Calculated properties

* monoclinic MgGa4O7 (space group C2/c), Si_Ga, site 8f at 0.15 0.08 0.83: hybrid DFT (HSE06) trap level Et − Ev (+1/0) 4.47 eV, trap depth Ec − Et (+1/0) 0.04 eV
* tetragonal Sr2CuGaO3S (space group P4/nmm), Si_Ga: hybrid DFT (HSE06) trap level Et − Ev (+1/0) 2.04 eV, trap depth Ec − Et (+1/0) 0.02 eV
* KTaS5 (space group P21/c), F on S's site, site 4e at 0.45 0.08 0.05: hybrid DFT (HSE06) (remark: further charges may be stable) trap level Et − Ev (+1/-1) 1.40 eV, trap depth Ec − Et (+1/-1) 1.03 eV
* BiRuSe (space group P21/c), Br on Se's site: hybrid DFT (HSE06) (remark: further charges may be stable) trap level Et − Ev (+1/0) 0.94 eV, trap depth Ec − Et (+1/0) 0.00 eV
* orthorhombic MgTa2O6 (magnesium ditantalate) (space group Pbcn), H_i: DD-RSH-CAM trap level Et − Ev (+1/0) 5.67 eV, trap depth Ec − Et (+1/0) 1.47 eV, trap level Et − Ev (0/-1) 5.93 eV, trap depth Ec − Et (0/-1) 1.21 eV
* monoclinic ScVO2(SeO3)2 (space group P2_1/c), vanadium antisite on the Sc site: hybrid DFT (HSE06) (remark: further charges may be stable) trap level Et − Ev (+2/+1) 0.28 eV, trap depth Ec − Et (+2/+1) 3.68 eV, trap level Et − Ev (+1/0) 1.61 eV, trap depth Ec − Et (+1/0) 2.35 eV, trap level Et − Ev (0/-1) 2.69 eV, trap depth Ec − Et (0/-1) 1.26 eV
* Cs2Ba3Cu2Sb2S10 (space group C2/m), As on S's site, site 8j at 0.06 0.14 0.74: r2SCAN+rVV10 with HSE06 band edges (remark: further charges may be stable) trap level Et − Ev (+1/0) 0.61 eV, trap depth Ec − Et (+1/0) 1.80 eV, trap level Et − Ev (0/-1) 1.29 eV, trap depth Ec − Et (0/-1) 1.12 eV
* trigonal Sr2MgH6 (space group P-3m1), Cr_Mg: r2SCAN with HSE06 band edges trap level Et − Ev (+4/+1) 1.12 eV, trap depth Ec − Et (+4/+1) 2.60 eV, trap level Et − Ev (+1/0) 2.68 eV, trap depth Ec − Et (+1/0) 1.04 eV, trap level Et − Ev (0/-1) 3.25 eV, trap depth Ec − Et (0/-1) 0.47 eV